Calculations on PdIrF6 (R-3) with r²SCAN yield a S_vib(50 K) of 21.6 J/(mol K), a S_vib(100 K) of 63.2 J/(mol K), a S_vib(200 K) of 140.8 J/(mol K), a S_vib(298 K) of 202.4 J/(mol K), a S_vib(600 K) of 328.0 J/(mol K) and a S_vib(1000 K) of 427.2 J/(mol K). With r²SCAN, we obtain for SmVO4 (I41/amd) a S_vib(50 K) of 7.8 J/(mol K), a S_vib(100 K) of 31.2 J/(mol K), a S_vib(200 K) of 81.0 J/(mol K), a S_vib(298 K) of 121.8 J/(mol K), a S_vib(600 K) of 209.4 J/(mol K) and a S_vib(1000 K) of 281.4 J/(mol K). Calculations on Co2KSe2 (I4/mmm, tetragonal) with r²SCAN yield a S_vib(50 K) of 22.0 J/(mol K), a S_vib(100 K) of 67.0 J/(mol K), a S_vib(200 K) of 137.5 J/(mol K), a S_vib(298 K) of 184.0 J/(mol K), a S_vib(600 K) of 269.0 J/(mol K) and a S_vib(1000 K) of 332.5 J/(mol K). With r²SCAN, we obtain for SrCaGa2N2 (P4mm) a S_vib(50 K) of 16.2 J/(mol K), a S_vib(100 K) of 54.6 J/(mol K), a S_vib(200 K) of 122.4 J/(mol K), a S_vib(298 K) of 171.6 J/(mol K), a S_vib(600 K) of 268.2 J/(mol K) and a S_vib(1000 K) of 342.6 J/(mol K). With r2SCAN+U, we obtain for VTaTiO6 (P4_2nm, tetragonal) a S_vib(50 K) of 9.9 J/(mol K), a S_vib(100 K) of 36.0 J/(mol K), a S_vib(200 K) of 102.6 J/(mol K), a S_vib(298 K) of 162.9 J/(mol K), a S_vib(600 K) of 296.1 J/(mol K) and a S_vib(1000 K) of 405.0 J/(mol K). With r2SCAN+rVV10, we obtain for chalcopyrite ZnSiSb2 a S_vib(50 K) of 20.4 J/(mol K), a S_vib(100 K) of 53.2 J/(mol K), a S_vib(200 K) of 104.4 J/(mol K), a S_vib(298 K) of 139.6 J/(mol K), a S_vib(600 K) of 206.8 J/(mol K) and a S_vib(1000 K) of 256.8 J/(mol K). With r²SCAN, we obtain for Ruddlesden-Popper ZrBa2O4 (I4/mmm, tetragonal) a S_vib(50 K) of 20.3 J/(mol K), a S_vib(100 K) of 63.7 J/(mol K), a S_vib(200 K) of 140.0 J/(mol K), a S_vib(298 K) of 196.0 J/(mol K), a S_vib(600 K) of 308.0 J/(mol K) and a S_vib(1000 K) of 394.8 J/(mol K). Calculations on AgBa2F8 (Immm, orthorhombic) with r²SCAN yield a S_vib(50 K) of 38 J/(mol K), a S_vib(100 K) of 112 J/(mol K), a S_vib(200 K) of 241 J/(mol K), a S_vib(298 K) of 334 J/(mol K), a S_vib(600 K) of 515 J/(mol K) and a S_vib(1000 K) of 651 J/(mol K).